Formula; Space group; System; experimental value; Method; Calculated bandgap [eV]
lithium magnesium germanide Li₂MgGe; No. 216; on the lattice of Li2MgSi; -; PBEsol+D3; 0.00
cesium gold selenide CsAu₃Se₂; No. 164; -; -; hybrid DFT (HSE06); 2.45
intermetallic MgSc₂Fe (110); No. 123; 4.4 Å film; -; MS1; 0.00
C₁₅H₁₂Br₂O; No. 9; -; -; hybrid DFT (HSE06); 3.86
BiSb₃Te₄I₄; No. 156; -; -; HSE06+D3(BJ); 1.17
RaSb₂O₆; No. 162; +3% biaxial strain in the (0001) plane, other dimensions held; -; hybrid DFT (HSE06); 3.95
barium scandium iridium oxide Ba₃Sc₂IrO₉; No. 164; -; -; DFT (r2SCAN); 0.57
zinc selenide ZnSe; No. 87; -; ZnSe (F-43m): band gap 2.71 eV (298 K); DFT (r2SCAN); 1.89
ZnS; P3m1; -2.4% biaxial strain in the (11-20) plane, other dimensions held; ZnS (sphalerite, F-43m): band gap 3.8 eV (p-type); DFT (r2SCAN); 2.91
K₂SrNi(NO₂)₆; No. 202; -; -; hybrid DFT (HSE06); 3.79
HgPo; Fm-3m; -; -; HSE06+D3; 0.00
CuFe2IO6; R3; on the lattice of CuNi2IO6; -; DFT (r2SCAN); 0.24